DFT results

Within DFT-LDA, cubic Rb2Te (remark: doubtful) is found to have a hole mass (harmonic mean over directions) of 2.067 m_e.